DFT results

orthorhombic ordered Ge<sub>0.75</sub>Si<sub>0.25</sub>O<sub>2</sub> (Pmmm, orthorhombic) was studied in GGA-PBEsol, where its wavenumber of the lowest-lying optical phonon at the Brillouin zone centre (negative if imaginary) equals 141.3 1/cm, its α<sub>V</sub>/3 (300 K) equals 5.160 ×10⁻⁶ K⁻¹, its heat-capacity-weighted average of the mode Grüneisen parameters at 300 K equals 1.210, its heat capacity at constant pressure (300 K) equals 50.16 J/(mol K) and its 298.15 K entropy equals 38.67 J/(mol K).

monoclinic Sc<sub>5</sub>AlN<sub>6</sub> (P2/m, monoclinic) was studied in r²SCAN, where its wavenumber of the lowest-lying optical phonon at the Brillouin zone centre (negative if imaginary) equals 171.8 1/cm, its α<sub>V</sub>/3 (300 K) equals 8.260 ×10⁻⁶ K⁻¹, its heat-capacity-weighted average of the mode Grüneisen parameters at 300 K equals 1.917, its heat capacity at constant pressure (300 K) equals 226.4 J/(mol K) and its 298.15 K entropy equals 180.8 J/(mol K).

Measurements on CuGe2P3 (phase not stated) find a linear thermal expansion coefficient of 8.21 10⁻⁶/K (300 K) and a heat capacity of 130 J/(mol K) (300 K). orthorhombic CuGe<sub>2</sub>P<sub>3</sub> (Imm2, orthorhombic) was studied in PET-OMAD-S (machine-learned potential), where its wavenumber of the lowest-lying optical phonon at the Brillouin zone centre (negative if imaginary) equals 84.73 1/cm, its α<sub>V</sub>/3 (300 K) equals 5.512 ×10⁻⁶ K⁻¹, its heat-capacity-weighted average of the mode Grüneisen parameters at 300 K equals 0.749, its heat capacity at constant pressure (300 K) equals 132.36 J/(mol K) and its 298.15 K entropy equals 166.26 J/(mol K).

trigonal Sr<sub>2</sub>CdO<sub>3</sub> (P-3m1, trigonal) was studied in r²SCAN, where its wavenumber of the lowest-lying optical phonon at the Brillouin zone centre (negative if imaginary) equals 85.88 1/cm, its α<sub>V</sub>/3 (300 K) equals 12.76 ×10⁻⁶ K⁻¹, its in-plane (⊥ c) coefficient of linear thermal expansion at 300 K equals 12.13 ×10⁻⁶ K⁻¹, its c-axis coefficient of thermal expansion (CTE) at 300 K equals 14.01 ×10⁻⁶ K⁻¹, its heat-capacity-weighted average of the mode Grüneisen parameters at 300 K equals 1.752 and its heat capacity at constant pressure (300 K) equals 135.84 J/(mol K).

Within GGA-PBEsol, orthorhombic WTi<sub>2</sub>Si<sub>6</sub> (C222, orthorhombic) is found to have a wavenumber of the lowest-lying optical phonon at the Brillouin zone centre (negative if imaginary) of 123.0 1/cm, an α<sub>V</sub>/3 (300 K) of 7.582 ×10⁻⁶ K⁻¹, a heat-capacity-weighted average of the mode Grüneisen parameters at 300 K of 1.554, a heat capacity at constant pressure (300 K) of 194.76 J/(mol K) and a 298.15 K entropy of 185.49 J/(mol K).

Within GGA-PBEsol, orthorhombic CdGePAs (I2<sub>1</sub>2<sub>1</sub>2<sub>1</sub>, orthorhombic) is found to have a wavenumber of the lowest-lying optical phonon at the Brillouin zone centre (negative if imaginary) of 48.89 1/cm, an α<sub>V</sub>/3 (300 K) of 5.119 ×10⁻⁶ K⁻¹, a heat-capacity-weighted average of the mode Grüneisen parameters at 300 K of 0.633, a heat capacity at constant pressure (300 K) of 92.08 J/(mol K) and a 298.15 K entropy of 136.04 J/(mol K).

Within r²SCAN, SnCuGe (F-43m) is found to have a wavenumber of the lowest-lying optical phonon at the Brillouin zone centre (negative if imaginary) of 114.3 1/cm, an α<sub>V</sub>/3 (300 K) of 17.63 ×10⁻⁶ K⁻¹, a heat-capacity-weighted average of the mode Grüneisen parameters at 300 K of 2.117, a heat capacity at constant pressure (300 K) of 75.99 J/(mol K) and a 298.15 K entropy of 129.36 J/(mol K).

Within r²SCAN, rhombohedral TiNiSi<sub>4</sub> (R-3m, rhombohedral) is found to have a wavenumber of the lowest-lying optical phonon at the Brillouin zone centre (negative if imaginary) of 154.9 1/cm, an α<sub>V</sub>/3 (300 K) of 8.498 ×10⁻⁶ K⁻¹, an in-plane (⊥ c) coefficient of linear thermal expansion at 300 K of 7.960 ×10⁻⁶ K⁻¹, a c-axis coefficient of thermal expansion (CTE) at 300 K of 9.572 ×10⁻⁶ K⁻¹, a heat-capacity-weighted average of the mode Grüneisen parameters at 300 K of 1.479 and a heat capacity at constant pressure (300 K) of 129.36 J/(mol K).

Within r²SCAN, cubic MgHfAu<sub>2</sub> (Fm-3m, cubic) is found to have a wavenumber of the lowest-lying optical phonon at the Brillouin zone centre (negative if imaginary) of 68.75 1/cm, an α<sub>V</sub>/3 (300 K) of 11.75 ×10⁻⁶ K⁻¹, a heat-capacity-weighted average of the mode Grüneisen parameters at 300 K of 2.168, a heat capacity at constant pressure (300 K) of 99.60 J/(mol K) and a 298.15 K entropy of 179.24 J/(mol K).

Within GGA-PBEsol, tetragonal ordered Ge<sub>0.5</sub>Si<sub>0.5</sub>S<sub>2</sub> (I-4, tetragonal) is found to have a wavenumber of the lowest-lying optical phonon at the Brillouin zone centre (negative if imaginary) of 103.0 1/cm, a relative permittivity ε<sub>r</sub> (electronic contribution, averaged over directions) of 5.867, a heat-capacity-weighted average of the mode Grüneisen parameters at 300 K of 0.521, a heat capacity at constant pressure (300 K) of 64.11 J/(mol K), a 298.15 K entropy of 79.83 J/(mol K) and a long-wavelength index of refraction (isotropic average) of 2.422.

cubic Y<sub>2</sub>AgSi (Fm-3m, cubic) was studied in r²SCAN, where its wavenumber of the lowest-lying optical phonon at the Brillouin zone centre (negative if imaginary) equals 94.17 1/cm, its α<sub>V</sub>/3 (300 K) equals 11.79 ×10⁻⁶ K⁻¹, its heat-capacity-weighted average of the mode Grüneisen parameters at 300 K equals 1.553, its heat capacity at constant pressure (300 K) equals 99.44 J/(mol K) and its 298.15 K entropy equals 165.24 J/(mol K).

Within PET-OMAD-S (machine-learned potential), hexagonal KLiTe (P6<sub>3</sub>/mmc, hexagonal) is found to have a wavenumber of the lowest-lying optical phonon at the Brillouin zone centre (negative if imaginary) of 52.49 1/cm, an α<sub>V</sub>/3 (300 K) of 40.64 ×10⁻⁶ K⁻¹, an in-plane (⊥ c) coefficient of linear thermal expansion at 300 K of 27.72 ×10⁻⁶ K⁻¹, a c-axis coefficient of thermal expansion (CTE) at 300 K of 66.47 ×10⁻⁶ K⁻¹, a heat-capacity-weighted average of the mode Grüneisen parameters at 300 K of 1.478 and a heat capacity at constant pressure (300 K) of 74.04 J/(mol K).

Within PET-OMAD-S (machine-learned potential), cubic Zr<sub>3</sub>Te (Pm-3n, cubic) is found to have a wavenumber of the lowest-lying optical phonon at the Brillouin zone centre (negative if imaginary) of 90.82 1/cm, an α<sub>V</sub>/3 (300 K) of 12.91 ×10⁻⁶ K⁻¹, a heat-capacity-weighted average of the mode Grüneisen parameters at 300 K of 2.054, a heat capacity at constant pressure (300 K) of 98.84 J/(mol K) and a 298.15 K entropy of 154.80 J/(mol K).

Experiment gives Pd (Fm-3m) a heat capacity of 26.1 J/(mol K) (293 K) and a standard entropy of 37.71 J/(mol K) (298 K). Experiment gives Pd (fcc, Fm-3m) a linear thermal expansion coefficient of 11.1 10⁻⁶/K (293 to 373 K) and a Grüneisen parameter of 2.23 (298 K, from expansion, compressibility and heat capacity). rhombohedral Pd (palladium) (R-3m, rhombohedral) was studied in r²SCAN, where its wavenumber of the lowest-lying optical phonon at the Brillouin zone centre (negative if imaginary) equals 57.74 1/cm, its α<sub>V</sub>/3 (300 K) equals 11.97 ×10⁻⁶ K⁻¹, its heat-capacity-weighted average of the mode Grüneisen parameters at 300 K equals 2.374, its heat capacity at constant pressure (300 K) equals 25.95 J/(mol K) and its 298.15 K entropy equals 38.20 J/(mol K).

rhombohedral BaPbTe<sub>2</sub> (R-3m, rhombohedral) was studied in r²SCAN, where its wavenumber of the lowest-lying optical phonon at the Brillouin zone centre (negative if imaginary) equals 40.13 1/cm, its α<sub>V</sub>/3 (300 K) equals 18.35 ×10⁻⁶ K⁻¹, its heat-capacity-weighted average of the mode Grüneisen parameters at 300 K equals 1.933, its heat capacity at constant pressure (300 K) equals 101.80 J/(mol K) and its 298.15 K entropy equals 212.56 J/(mol K).

Within PET-OMAD-S (machine-learned potential), cubic RhIrAl<sub>2</sub> (Fm-3m, cubic) is found to have a wavenumber of the lowest-lying optical phonon at the Brillouin zone centre (negative if imaginary) of 178.4 1/cm, an α<sub>V</sub>/3 (300 K) of 8.779 ×10⁻⁶ K⁻¹, a heat-capacity-weighted average of the mode Grüneisen parameters at 300 K of 1.968, a heat capacity at constant pressure (300 K) of 90.64 J/(mol K) and a 298.15 K entropy of 105.84 J/(mol K).

Experiment gives PbCl2 (Pnma) at ambient pressure a linear thermal expansion coefficient of 31 10⁻⁶/K (293 to 393 K), a heat capacity of 77.1 J/(mol K) (298 K) and a standard entropy of 136 J/(mol K) (298.15 K). Within r²SCAN, cotunnite (PbCl2) (Pnma) (at 4 GPa) is found to have a wavenumber of the lowest-lying optical phonon at the Brillouin zone centre (negative if imaginary) of 29.07 1/cm, an α<sub>V</sub>/3 (300 K) of 16.59 ×10⁻⁶ K⁻¹, a heat-capacity-weighted average of the mode Grüneisen parameters at 300 K of 1.601, a heat capacity at constant pressure (300 K) of 73.65 J/(mol K) and a 298.15 K entropy of 123.60 J/(mol K).

Within GGA-PBEsol, orthorhombic RhAsTe (Pmn2<sub>1</sub>, orthorhombic) is found to have a wavenumber of the lowest-lying optical phonon at the Brillouin zone centre (negative if imaginary) of 102.5 1/cm, an α<sub>V</sub>/3 (300 K) of 7.466 ×10⁻⁶ K⁻¹, a heat-capacity-weighted average of the mode Grüneisen parameters at 300 K of 1.510, a heat capacity at constant pressure (300 K) of 71.19 J/(mol K) and a 298.15 K entropy of 94.26 J/(mol K).

cubic V<sub>6</sub>RhSi (Pm-3, cubic) was studied in PET-OMAD-S (machine-learned potential), where its wavenumber of the lowest-lying optical phonon at the Brillouin zone centre (negative if imaginary) equals 169.3 1/cm, its α<sub>V</sub>/3 (300 K) equals 7.302 ×10⁻⁶ K⁻¹, its heat-capacity-weighted average of the mode Grüneisen parameters at 300 K equals 1.512, its heat capacity at constant pressure (300 K) equals 182.08 J/(mol K) and its 298.15 K entropy equals 202.24 J/(mol K).

GaB2NAs2 (P3m1) was studied in r²SCAN, where its wavenumber of the lowest-lying optical phonon at the Brillouin zone centre (negative if imaginary) equals 106.9 1/cm, its α<sub>V</sub>/3 (300 K) equals 4.457 ×10⁻⁶ K⁻¹, its in-plane (⊥ c) coefficient of linear thermal expansion at 300 K equals 4.797 ×10⁻⁶ K⁻¹, its c-axis coefficient of thermal expansion (CTE) at 300 K equals 3.777 ×10⁻⁶ K⁻¹, its heat-capacity-weighted average of the mode Grüneisen parameters at 300 K equals 0.889 and its heat capacity at constant pressure (300 K) equals 104.70 J/(mol K).

Within r²SCAN, rhombohedral ordered Ba<sub>0.5</sub>Ca<sub>0.5</sub>Se (R-3m, rhombohedral) is found to have a wavenumber of the lowest-lying optical phonon at the Brillouin zone centre (negative if imaginary) of 94.48 1/cm, an α<sub>V</sub>/3 (300 K) of 14.07 ×10⁻⁶ K⁻¹, an in-plane (⊥ c) coefficient of linear thermal expansion at 300 K of 14.36 ×10⁻⁶ K⁻¹, a c-axis coefficient of thermal expansion (CTE) at 300 K of 13.50 ×10⁻⁶ K⁻¹, a heat-capacity-weighted average of the mode Grüneisen parameters at 300 K of 1.455 and a heat capacity at constant pressure (300 K) of 49.26 J/(mol K).

orthorhombic Al<sub>2</sub>S<sub>2</sub>Se (Imm2, orthorhombic) was studied in PET-OMAD-S (machine-learned potential), where its wavenumber of the lowest-lying optical phonon at the Brillouin zone centre (negative if imaginary) equals 61.75 1/cm, its α<sub>V</sub>/3 (300 K) equals 13.44 ×10⁻⁶ K⁻¹, its heat-capacity-weighted average of the mode Grüneisen parameters at 300 K equals 0.861, its heat capacity at constant pressure (300 K) equals 108.80 J/(mol K) and its 298.15 K entropy equals 133.05 J/(mol K).

tetragonal NbPt<sub>3</sub> (P4/mmm, tetragonal) was studied in r²SCAN, where its wavenumber of the lowest-lying optical phonon at the Brillouin zone centre (negative if imaginary) equals 75.38 1/cm, its α<sub>V</sub>/3 (300 K) equals 8.845 ×10⁻⁶ K⁻¹, its heat-capacity-weighted average of the mode Grüneisen parameters at 300 K equals 2.563, its heat capacity at constant pressure (300 K) equals 100.16 J/(mol K) and its 298.15 K entropy equals 155.36 J/(mol K).

Experimentally, ZrSi (phase not stated) has a linear thermal expansion coefficient of 8.3 10⁻⁶/K. CrB-type zirconium monosilicide (ZrSi) was studied in r²SCAN, where its wavenumber of the lowest-lying optical phonon at the Brillouin zone centre (negative if imaginary) equals 159.9 1/cm, its α<sub>V</sub>/3 (300 K) equals 7.393 ×10⁻⁶ K⁻¹, its heat-capacity-weighted average of the mode Grüneisen parameters at 300 K equals 1.587, its heat capacity at constant pressure (300 K) equals 44.54 J/(mol K) and its 298.15 K entropy equals 47.66 J/(mol K).